DFT results

* Ti4Ni2C [Fd-3m]: r²SCAN atomic volume 13.1 A^3/atom